DFT results

* scandium palladium telluride ScPd8Te2 (space group Immm, no. 71): DFT (r2SCAN) resistivity times mean free path along worst axis 24.0 ×10⁻¹⁶ Ω m²
* BiIn4SnS8 (space group R3m): r2SCAN+rVV10 resistivity times mean free path along worst axis 77.0 ×10⁻¹⁶ Ω m²
* Co3Ni (space group P4/mmm): DFT (r2SCAN) resistivity times mean free path along worst axis 7.50 ×10⁻¹⁶ Ω m², spin polarisation of current 52 %
* Y-Ni-Ir compound Y2NiIr (space group P2_1/m, no. 11): DFT (r2SCAN) resistivity times mean free path along worst axis 28.8 ×10⁻¹⁶ Ω m²
* Pt2GaSe3 (space group P-3m1): r2SCAN+rVV10 resistivity times mean free path along worst axis 47.2 ×10⁻¹⁶ Ω m²
* Nb-Ir-Cu compound Nb2Ir9Cu (space group P4/mmm, no. 123): DFT (r2SCAN) resistivity times mean free path along worst axis 19.2 ×10⁻¹⁶ Ω m²
* platinum telluride Pt2Te (space group P6_3/mmc, no. 194): DFT (r2SCAN) resistivity times mean free path along worst axis 12.6 ×10⁻¹⁶ Ω m²
* Sr-Rh-Pt compound Sr6Rh2Pt (space group P-31m, no. 162): DFT (r2SCAN) resistivity times mean free path along worst axis 41.0 ×10⁻¹⁶ Ω m²
* lanthanum platinum germanide La3Pt2Ge4 (space group C2/m, no. 12): DFT (r2SCAN) resistivity times mean free path along worst axis 38.2 ×10⁻¹⁶ Ω m²
* Ga4Al5 (space group Cmmm): DFT (r2SCAN) resistivity times mean free path along worst axis 8.33 ×10⁻¹⁶ Ω m²
* Ta-V-Fe compound Ta5VFe4 (space group P4/mmm, no. 123): DFT (r2SCAN) resistivity times mean free path along worst axis 25.7 ×10⁻¹⁶ Ω m², spin polarisation of current 32 %
* Ba-Cu-Ga compound BaCu5Ga2 (space group Immm, no. 71): DFT (r2SCAN) resistivity times mean free path along worst axis 19.6 ×10⁻¹⁶ Ω m²